Simulation summary

PBE+U predicts that RbTlV₂O₆ [No. 6] has a magnetic moment per formula unit of 0.00 μB.

MS-PBEl gives Co₄CuSn₅ [No. 123] (remark: another spin order may be lower) a magnetic moment per formula unit of 3.45 μB.

DFT-PBEsol gives cubic V₄GaS₈ a magnetic moment per formula unit of 4.68 μB.

DFT-r2SCAN gives Co₂Pd [No. 62] a magnetic moment per formula unit of 4.2 μB.

DFT-r2SCAN gives Ti₆SnBi [No. 38] (remark: the magnetic order is undecided) a magnetic moment per formula unit of 0.00 μB.

DFT-HSE06 predicts that ErCo₂Ge₂ [No. 139] (remark: another spin order may be lower) has a magnetic moment per formula unit of 2.96 μB.

DFT-HSE06 gives NbCrTe5 [P21/m] (remark: other calculations of this phase find no net moment) a magnetic moment per formula unit of 2.91 μB.

PBEsol+SOC gives URuIn₅ [No. 123] (remark: not the ground state) a magnetic moment per formula unit of 1.89 μB.